DFT results

CuNiCo2O4 (#10); r2SCAN+U; unit cell volume (Z = 1) 76.64 Å³
2H-silver gallium oxide; LDA; unit cell volume (8 atoms) 92.41 Å³; volume per atom 11.55 Å³